{"formula": "Ta14WRu", "sg": "Cmmm", "xc": "r2SCAN", "field gradient Vzz (W) [×10²¹ V/m²]": 14.8, "field gradient's asymmetry (W)": 0.31, "field gradient Vzz (Ru) [×10²¹ V/m²]": -1.39, "field gradient's asymmetry (Ru)": 0.08, "quadrupole coupling size (Ru) [MHz]": 15.5, "highest NQR line (Ru) [MHz]": 4.64}
{"formula": "Cs2Rb3TlCl6", "sg": "C2/m", "xc": "r2SCAN+rVV10", "field gradient Vzz (Cs) [×10²¹ V/m²]": -1.71, "field gradient's asymmetry (Cs)": 0.98, "quadrupole coupling size (Cs) [MHz]": 0.142, "highest NQR line (Cs) [MHz]": 0.027, "field gradient Vzz (Tl) [×10²¹ V/m²]": -1.75, "field gradient's asymmetry (Tl)": 0.95}
{"formula": "Rb2YbI4", "sg": "I4/mmm", "xc": "r2SCAN+rVV10", "field gradient Vzz (Rb) [×10²¹ V/m²]": -1.58, "field gradient's asymmetry (Rb)": 0.00, "quadrupole coupling size (Rb) [MHz]": 5.11, "highest NQR line (Rb) [MHz]": 2.55, "field gradient Vzz (Yb) [×10²¹ V/m²]": -4.21, "field gradient's asymmetry (Yb)": 0.00}
{"formula": "Li3CaVN3", "sg": "R-3", "xc": "r2SCAN", "field gradient Vzz (N) [×10²¹ V/m²]": 3.54, "field gradient's asymmetry (N)": 0.75, "quadrupole coupling size (N) [MHz]": 1.75, "highest NQR line (N) [MHz]": 1.64}
{"formula": "FeRh6Ir", "sg": "P4/mmm", "xc": "r2SCAN", "field gradient Vzz (Fe) [×10²¹ V/m²]": -0.89, "field gradient's asymmetry (Fe)": 0.00}
{"formula": "YPd9Al2", "sg": "P4/mmm", "xc": "r2SCAN", "field gradient Vzz (Y) [×10²¹ V/m²]": -0.31, "field gradient's asymmetry (Y)": 0.00, "field gradient Vzz (Al) [×10²¹ V/m²]": -0.22, "field gradient's asymmetry (Al)": 0.00, "quadrupole coupling size (Al) [MHz]": 0.795, "highest NQR line (Al) [MHz]": 0.238}
{"formula": "NiPSe", "sg": "Pmn21", "xc": "r2SCAN", "field gradient Vzz (Se) [×10²¹ V/m²]": -18.1, "field gradient's asymmetry (Se)": 0.86}
{"formula": "LaRhZnGe2", "sg": "I-4m2", "xc": "r2SCAN", "field gradient Vzz (La) [×10²¹ V/m²]": 0.42, "field gradient's asymmetry (La)": 0.00, "quadrupole coupling size (La) [MHz]": 2.09, "highest NQR line (La) [MHz]": 0.447, "field gradient Vzz (Rh) [×10²¹ V/m²]": -0.55, "field gradient's asymmetry (Rh)": 0.00}
{"formula": "Ba2CaIr4Ge4", "sg": "Cmcm", "xc": "r2SCAN", "field gradient Vzz (Ba) [×10²¹ V/m²]": 10.5, "field gradient's asymmetry (Ba)": 0.02, "quadrupole coupling size (Ba) [MHz]": 59.7, "highest NQR line (Ba) [MHz]": 29.9, "field gradient Vzz (Ca) [×10²¹ V/m²]": -7.08, "field gradient's asymmetry (Ca)": 0.01}
{"formula": "In3GaO6", "sg": "R-3", "xc": "r2SCAN", "field gradient Vzz (In) [×10²¹ V/m²]": -5.52, "field gradient's asymmetry (In)": 0.51, "quadrupole coupling size (In) [MHz]": 103, "highest NQR line (In) [MHz]": 16.8}
{"formula": "TiCoPt6", "sg": "P4/mmm", "xc": "r2SCAN", "field gradient Vzz (Ti) [×10²¹ V/m²]": -0.85, "field gradient's asymmetry (Ti)": 0.00, "quadrupole coupling size (Ti) [MHz]": 5.08, "highest NQR line (Ti) [MHz]": 1.09, "field gradient Vzz (Co) [×10²¹ V/m²]": 0.91, "field gradient's asymmetry (Co)": 0.00}
{"formula": "Y3Ag2", "sg": "I4/mmm", "xc": "r2SCAN", "field gradient Vzz (Ag) [×10²¹ V/m²]": -1.14, "field gradient's asymmetry (Ag)": 0.00}
{"formula": "FeTi3S6", "sg": "P-31c", "xc": "r2SCAN", "field gradient Vzz (Fe) [×10²¹ V/m²]": 10.2, "field gradient's asymmetry (Fe)": 0.57, "field gradient Vzz (S) [×10²¹ V/m²]": 2.30, "field gradient's asymmetry (S)": 0.49, "quadrupole coupling size (S) [MHz]": 3.86, "highest NQR line (S) [MHz]": 2.01}
{"formula": "Na3ScF7", "sg": "Cm", "xc": "r2SCAN", "field gradient Vzz (Sc) [×10²¹ V/m²]": -2.12, "field gradient's asymmetry (Sc)": 0.12, "quadrupole coupling size (Sc) [MHz]": 11.3, "highest NQR line (Sc) [MHz]": 2.41}
{"formula": "potassium metaarsenite (KAsO2)", "sg": "Pbcm", "xc": "r2SCAN", "field gradient Vzz (K) [×10²¹ V/m²]": 1.90, "field gradient's asymmetry (K)": 0.42, "quadrupole coupling size (K) [MHz]": 2.78, "highest NQR line (K) [MHz]": 1.43, "field gradient Vzz (As) [×10²¹ V/m²]": -31.8, "field gradient's asymmetry (As)": 0.29}
{"formula": "NiRh2Pd", "sg": "P4/mmm", "xc": "r2SCAN", "field gradient Vzz (Ni) [×10²¹ V/m²]": -3.71, "field gradient's asymmetry (Ni)": 0.00, "quadrupole coupling size (Ni) [MHz]": 14.5, "highest NQR line (Ni) [MHz]": 7.27, "field gradient Vzz (Rh) [×10²¹ V/m²]": -1.42, "field gradient's asymmetry (Rh)": 0.00}
{"formula": "Sc3Ru3Ge2Si", "sg": "P-62m", "xc": "r2SCAN", "field gradient Vzz (Si) [×10²¹ V/m²]": -0.39, "field gradient's asymmetry (Si)": 0.00}
{"formula": "C7H6INO4S", "sg": "P21/c", "xc": "r2SCAN+rVV10", "field gradient Vzz (N) [×10²¹ V/m²]": -8.49, "field gradient's asymmetry (N)": 0.28, "quadrupole coupling size (N) [MHz]": 4.20, "highest NQR line (N) [MHz]": 3.45, "field gradient Vzz (S) [×10²¹ V/m²]": 4.70, "field gradient's asymmetry (S)": 0.38}
{"formula": "LaGa3", "sg": "C2/m", "xc": "r2SCAN", "field gradient Vzz (La) [×10²¹ V/m²]": 3.08, "field gradient's asymmetry (La)": 0.80, "quadrupole coupling size (La) [MHz]": 15.4, "highest NQR line (La) [MHz]": 3.06}
{"formula": "Sc4Ag2ZnIn", "sg": "R-3m", "xc": "r2SCAN", "field gradient Vzz (Ag) [×10²¹ V/m²]": -0.02, "field gradient Vzz (Zn) [×10²¹ V/m²]": 0.80, "field gradient's asymmetry (Zn)": 0.00, "quadrupole coupling size (Zn) [MHz]": 2.35, "highest NQR line (Zn) [MHz]": 0.705, "field gradient Vzz (In) [×10²¹ V/m²]": -0.70}
{"formula": "Sr3NiZn2", "sg": "Pnma", "xc": "r2SCAN", "field gradient Vzz (Ni) [×10²¹ V/m²]": 1.51, "field gradient's asymmetry (Ni)": 0.01, "quadrupole coupling size (Ni) [MHz]": 5.91, "highest NQR line (Ni) [MHz]": 2.96}
{"formula": "Y2PdTe", "sg": "R3m", "xc": "r2SCAN+rVV10", "field gradient Vzz (Pd) [×10²¹ V/m²]": 3.78, "field gradient's asymmetry (Pd)": 0.00, "quadrupole coupling size (Pd) [MHz]": 60.4, "highest NQR line (Pd) [MHz]": 18.1, "field gradient Vzz (Te) [×10²¹ V/m²]": 8.94, "field gradient's asymmetry (Te)": 0.00}
{"formula": "Ti7As2S2", "sg": "Imm2", "xc": "r2SCAN", "field gradient Vzz (S) [×10²¹ V/m²]": -2.76, "field gradient's asymmetry (S)": 0.81, "quadrupole coupling size (S) [MHz]": 4.63, "highest NQR line (S) [MHz]": 2.56}
{"formula": "tetrapotassium diphosphate (K4P2O7)", "sg": "P63/mmc", "xc": "r2SCAN", "field gradient Vzz (P) [×10²¹ V/m²]": 7.46, "field gradient's asymmetry (P)": 0.00}
{"formula": "Sr3Y2UN6", "sg": "C2/m", "xc": "r2SCAN", "field gradient Vzz (Y) [×10²¹ V/m²]": 5.94, "field gradient's asymmetry (Y)": 0.00, "field gradient Vzz (U) [×10²¹ V/m²]": 22.2, "field gradient's asymmetry (U)": 0.00}
{"formula": "CaAgIn3", "sg": "I4mm", "xc": "r2SCAN", "field gradient Vzz (Ca) [×10²¹ V/m²]": 1.46, "field gradient's asymmetry (Ca)": 0.00, "quadrupole coupling size (Ca) [MHz]": 1.44, "highest NQR line (Ca) [MHz]": 0.308, "field gradient Vzz (Ag) [×10²¹ V/m²]": -6.53, "field gradient's asymmetry (Ag)": 0.00}
{"formula": "RaHf(BO3)2", "sg": "R-3c", "xc": "r2SCAN", "field gradient Vzz (Ra) [×10²¹ V/m²]": 14.7, "field gradient's asymmetry (Ra)": 0.00, "field gradient Vzz (Hf) [×10²¹ V/m²]": 0.64, "field gradient's asymmetry (Hf)": 0.00, "quadrupole coupling size (Hf) [MHz]": 52.3, "highest NQR line (Hf) [MHz]": 11.2}
{"formula": "C9H24Ga2N2", "sg": "P2/c", "xc": "r2SCAN+rVV10", "field gradient Vzz (N) [×10²¹ V/m²]": -7.61, "field gradient's asymmetry (N)": 0.08, "quadrupole coupling size (N) [MHz]": 3.76, "highest NQR line (N) [MHz]": 2.90, "field gradient Vzz (Ga) [×10²¹ V/m²]": 21.5, "field gradient's asymmetry (Ga)": 0.19}
{"formula": "BaMg(SeO4)2", "sg": "R-3", "xc": "r2SCAN", "field gradient Vzz (Ba) [×10²¹ V/m²]": 6.52, "field gradient's asymmetry (Ba)": 0.00, "quadrupole coupling size (Ba) [MHz]": 37.2, "highest NQR line (Ba) [MHz]": 18.6, "field gradient Vzz (Mg) [×10²¹ V/m²]": -0.163, "field gradient's asymmetry (Mg)": 0.00}
{"formula": "SrCuF4", "sg": "I41/a", "xc": "r2SCAN+U", "field gradient Vzz (Sr) [×10²¹ V/m²]": 0.38, "field gradient's asymmetry (Sr)": 0.00, "quadrupole coupling size (Sr) [MHz]": 2.80, "highest NQR line (Sr) [MHz]": 0.466, "field gradient Vzz (Cu) [×10²¹ V/m²]": -21.3, "field gradient's asymmetry (Cu)": 0.00}
{"formula": "C10H9NO", "sg": "P21", "xc": "r2SCAN+rVV10", "field gradient Vzz (O) [×10²¹ V/m²]": -17.9, "field gradient's asymmetry (O)": 0.28, "quadrupole coupling size (O) [MHz]": 11.1, "highest NQR line (O) [MHz]": 3.27, "field gradient Vzz (N) [×10²¹ V/m²]": -7.76, "field gradient's asymmetry (N)": 0.04}
{"formula": "La2AsN", "sg": "P2/c", "xc": "r2SCAN+rVV10", "field gradient Vzz (As) [×10²¹ V/m²]": -3.18, "field gradient's asymmetry (As)": 0.13, "quadrupole coupling size (As) [MHz]": 23.9, "highest NQR line (As) [MHz]": 12.0, "field gradient Vzz (N) [×10²¹ V/m²]": 1.97, "field gradient's asymmetry (N)": 0.54}